Within r²SCAN+rVV10, Rb2MnSc2Te6 (C2/m, No. 12) is found to have a formation energy from the elements of -1.13 eV/atom.

Within HSE06 with spin–orbit coupling, p-type transport in Ba3AlP3 (Cmce, No. 64) is found to have an absolute Seebeck coefficient S(T = 600 K) at doping level N = 1e+18 cm⁻³ of 665 μV K⁻¹, an absolute Seebeck coefficient S(T = 600 K) at doping level N = 1e+19 cm⁻³ of 467 μV K⁻¹, an absolute Seebeck coefficient S(T = 600 K) at doping level N = 1e+20 cm⁻³ of 273 μV K⁻¹ and an absolute Seebeck coefficient S(T = 600 K) at doping level N = 1e+21 cm⁻³ of 103 μV K⁻¹.

Hf4Ir2Cu3 (P-3m1, No. 164) was studied in DFT (r2SCAN), where its density of electronic states at ε_F equals 0.53 per eV per atom.

Li3SbO4 (P2/c, No. 13) was studied in r²SCAN with spin–orbit coupling, where its magnitude of the valence-band spin splitting equals 0.00 meV, its k-linear spin-splitting coefficient of the valence band equals 0.00 eV Å, its conduction-electron spin splitting equals 0.00 meV and its linear spin-splitting coefficient of the conduction band equals 0.00 eV Å.

Within SOGGA, NaCl-type ScS (under uniaxial strain of -0.75% in the [001] direction) is found to have a lowest zone-center optical phonon frequency (negative if imaginary) of 331.6 1/cm.

Within r²SCAN+U+rVV10, Fr2MnCl6 (Fm-3m, No. 225) is found to have a mean atomic volume of 30.1 Å3/atom.

P2S3 (P21/c, No. 14) was studied in r²SCAN+rVV10, where its modulus of rigidity (G) equals 13 GPa and its modulus of elasticity in tension equals 31 GPa.

Within HSE06 with spin–orbit coupling, p-type transport in Sr2ScNbO6 (C2/m, No. 12) is found to have a maximum PF/τ at 300 K of 26 ×10¹⁰ W/(m K² s), a maximum PF/τ at 600 K of 52 ×10¹⁰ W/(m K² s) and a maximum PF/τ at 900 K of 64 ×10¹⁰ W/(m K² s).

BiVO4 (Cmc21, No. 36) was studied in G0W0 with spin-orbit coupling, where its theoretical band-gap energy equals 3.20 eV.

Within r²SCAN+rVV10 with HSE06 band edges, the R3m GeTe(11-20)/Cc Cu2SiS3(010) heterojunction is found to have a conduction band lineup (GeTe measured from Cu2SiS3) of -1.26 eV.

TiCoGa (P-62m, No. 189) was studied in DFT (r2SCAN), where its Re(ε) at 633 nm equals 10 and its absorptive part ε_2 of the complex permittivity for 633 nm light equals 32.

Within DFT (r2SCAN), In3AlSb4 (P-43m, No. 215) is found to have an Al rms displacement ⟨u²⟩^(1/2) per Cartesian component at 0 K of 5.6 pm, an Al rms displacement ⟨u²⟩^(1/2) per Cartesian component at 300 K of 11.4 pm, an In rms displacement ⟨u²⟩^(1/2) per Cartesian component at 0 K of 4.3 pm, an In rms displacement ⟨u²⟩^(1/2) per Cartesian component at 300 K of 12.0 pm, a Sb rms displacement ⟨u²⟩^(1/2) per Cartesian component at 0 K of 4.0 pm and a Sb rms displacement ⟨u²⟩^(1/2) per Cartesian component at 300 K of 11.0 pm.

Within DFT (r2SCAN), CaMg6Zn2 (P4/mmm, No. 123) is found to have a plasma energy of 6.76 eV, a root-mean-square Fermi velocity of 9.42 ×10⁵ m/s, a resistivity–mean free path product (ρλ) of 10.5 ×10⁻¹⁶ Ω m², a plasma frequency along the direction where it is lowest of 6.61 eV, a largest intraband plasma frequency of 6.83 eV and a resistivity scaling figure of merit ρλ for the best axis of 10.2 ×10⁻¹⁶ Ω m².

ThAsTe (P4/nmm) was studied in hybrid DFT (HSE06), where its theoretical band gap including spin-orbit coupling equals 0.00 eV.

NbFe2 (Fd-3m, No. 227) was studied in DFT (r2SCAN), where its electric field gradient V_zz at Nb equals 0.00 ×10²¹ V/m², its electric field gradient V_zz at Fe equals -4.10 ×10²¹ V/m² and its quadrupole asymmetry parameter for iron equals 0.00.

Within hybrid DFT (HSE06), Li2MgSbH (P4/mmm) is found to have a theoretical band-gap energy of 0.00 eV.

C interstitial migration in rhombohedral YOF (+4 charge state) was studied in DFT (r2SCAN) (remark: In r2SCAN a form with the displaced host atom further from the guest, or the host further rearranged, lies up to 0.2 eV below the lowest compact form; In r2SCAN the search met a form with two or more host atoms on other elements' sites, 1.8 eV under the path's top; this method missed its lab check), where its barrier height for (0 0 1) in-plane migration equals 1.39 eV.

ErCuGe (P63mc) was studied in DFT (r2SCAN), where its perceptual lightness L* equals 83, its CIELAB a* equals -3, its CIELAB yellow-blue coordinate b* equals 9 and its colour coordinate C* (CIELAB) equals 9.

MgV5O10 (P1, No. 1) was studied in r²SCAN+U and HSE06 (remark: signs depend on the cell's orientation), where its piezoelectric coefficient d21 equals 1.2 pC/N, its piezoelectric coefficient d22 equals 2.6 pC/N, its piezoelectric coefficient d23 equals -0.3 pC/N, its piezoelectric coefficient d24 equals -1.3 pC/N, its piezoelectric coefficient d25 equals 0.0 pC/N and its piezoelectric coefficient d26 equals 4.1 pC/N.

(HCl)(HI) (Cm, No. 8) was studied in r²SCAN+rVV10, where its hole effective mass along b equals 0.72 m_e and its a-axis hole effective mass equals 1.1 m_e.

non-crystalline C61Si39 (density 2.719 g/cm³) was studied in r²SCAN+rVV10 (remark: a learned potential made the glass; this method failed its lab check; its conductivities tend to be low), where its 100 K thermal conductivity by the Allen-Feldman (AF) method equals 0.503 W/mK, its 150 K thermal conductivity by the Allen-Feldman (AF) method equals 0.808 W/mK, its 200 K thermal conductivity by the Allen-Feldman (AF) method equals 1.03 W/mK, its 250 K thermal conductivity by the Allen-Feldman (AF) method equals 1.17 W/mK, its 400 K thermal conductivity by the Allen-Feldman (AF) method equals 1.40 W/mK and its 500 K thermal conductivity by the Allen-Feldman (AF) method equals 1.47 W/mK.

Within DFT (r2SCAN), Na3Ti2O2(PO4)2F (Fmm2, No. 42) is found to have a mean atomic volume of 12.1 Å3/atom.

Within DFT (r2SCAN), Sc3ZrO6 (P21/m, No. 11) is found to have a mean Zr–neighbor distance (8 nearest neighbors) of 2.308 Å.

K5EuTaP4 (Cc, No. 9) was studied in r²SCAN+rVV10, where its P 3p electron count per atom (filled states) equals 4.3 and its P 3p-band center vs. VBM (occupied states) equals -2.31 eV.